First-principles data

Task: estimate the r2SCAN result for Sc5Co2Al4 [Pbam].
Answer: shear modulus 61.1 GPa, Young's modulus 150 GPa, Poisson ratio 0.22, density 3.83 g/cm³, hydrostatic bulk modulus 89.9 GPa and universal anisotropy index 0.20

Task: estimate the r2SCAN result for CuFeCr4Se4S4 [F-43m].
Answer: mean on site force constant (Cu) 44 N/m, mean on site force constant (Fe) 170 N/m, mean on site force constant (Cr) 174 N/m, mean on site force constant (Se) 140 N/m and mean on site force constant (S) 143 N/m

Task: estimate the r2SCAN result for the Ti-W compound TiW [Fd-3m].
Answer: sizes of spin moments (with spin-orbit coupling, Ti) 0.68 μB and net spin moment (with spin-orbit coupling) 0.87 μB per formula unit

Task: estimate the r2SCAN+rVV10 result for hexagonal TaB2 (10-12)/tetragonal ZnF2 (100) (remark: this method failed a lab check: work of separation).
Answer: work of separation 1.59 J/m²

Task: estimate the r2SCAN result for the Pd-Ag-Hg compound Pd3AgHg2 [Cmmm].
Answer: unscreened plasma energy of free electrons 6.15 eV, least unscreened plasma energy over polarisations 5.46 eV, plasmonic quality −ε1/ε2 at 633 nm 0.37, sunlight absorbed by an opaque piece 36 %, daylight through a 10 nm film 30 % and width of hyperbolic range 0.00 eV

Q: What does r2SCAN give for the Y-Zr compound YZr3 [P63/mmc]?
A: The shear modulus is 41.0 GPa, the Young's modulus is 105 GPa, the Poisson ratio is 0.27, the density is 5.94 g/cm³, the hydrostatic bulk modulus is 76.8 GPa and the universal anisotropy index is 0.07.

Q: What does r2SCAN give for Rb2W2O3(O2)4·3H2O [P-1]?
A: The elastic constant (C24) is 3.6 GPa, the elastic constant (C25) is 1.3 GPa, the elastic constant (C26) is 2.1 GPa, the elastic constant (C34) is -0.5 GPa, the elastic constant (C35) is -3.2 GPa and the elastic constant (C36) is -0.3 GPa.

Q: What does r2SCAN+rVV10 with HSE06 band edges give for I4/m Ti5Te4(110) on P42/nmc HfO2(001) (remark: this method failed a lab check: a barrier's change between two metals on one substrate)?
A: The electron barrier is 1.37 eV and the hole barrier is 4.94 eV.